First-principles data

Task: estimate the DFT-r2SCAN result for ThAgPO (space group P4/nmm, tetragonal).
Answer: S_vib at 50 K 15.6 J/(mol K), S_vib at 100 K 44.0 J/(mol K), S_vib at 200 K 92.0 J/(mol K), S_vib at 298 K 126.0 J/(mol K), S_vib at 600 K 192.0 J/(mol K) and S_vib at 1000 K 242.0 J/(mol K)

Q: What does DFT-r2SCAN give for orthorhombic Tb2TiO5?
A: The S_vib at 50 K is 10.4 J/(mol K), the S_vib at 100 K is 39.2 J/(mol K), the S_vib at 200 K is 104.0 J/(mol K), the S_vib at 298 K is 160.0 J/(mol K), the S_vib at 600 K is 280.8 J/(mol K) and the S_vib at 1000 K is 377.6 J/(mol K).

Q: What does r2SCAN+U give for BaSr4Fe5O15 (space group P4/mmm, tetragonal)?
A: The S_vib at 50 K is 28 J/(mol K), the S_vib at 100 K is 130 J/(mol K), the S_vib at 200 K is 368 J/(mol K), the S_vib at 298 K is 565 J/(mol K), the S_vib at 600 K is 962 J/(mol K) and the S_vib at 1000 K is 1272 J/(mol K).

Task: estimate the DFT-r2SCAN result for MgGeB2O6 (space group C2/c, monoclinic).
Answer: S_vib at 50 K 2 J/(mol K), S_vib at 100 K 15 J/(mol K), S_vib at 200 K 59 J/(mol K), S_vib at 298 K 107 J/(mol K), S_vib at 600 K 233 J/(mol K) and S_vib at 1000 K 347 J/(mol K)